First-principles data

With r²SCAN, we obtain for Rh$_{3}$Ga$_{2}$S$_{2}$ (R-3m) a formation enthalpy of -0.53 eV atom⁻¹.
Calculations on Hg$_{3}$S$_{2}$Te (Cc) (P1 order) with PET-OMat-S (machine-learned potential) yield a formation enthalpy of -0.12 eV atom⁻¹.
With HSE06, we obtain for the O 1s level in InGaO$_{3}$ (R-3) a BE relative to the VBM of 526.50 eV.
With r²SCAN, we obtain for an isolated Te impurity in Fe$_{2}$MnAl (I4mm) (remark: it replaces Al) a solution energy E$_{sol}$ at solute saturation of 2.10 eV and a solute relaxation volume of 9.3 Å³ per solute atom.